Calculated properties

r²SCAN predicts that InNi5V (P4/mmm, no. 123) has an E_above_hull of 99 meV per atom, a cohesive energy Ec of 4.43 eV atom⁻¹, a density of states at the Fermi level of 0.34 per eV per atom, a Sommerfeld parameter γ from the bare DOS at EF of 5.60 mJ/(mol K²) and a mass per unit volume of 8.42 g/cm3.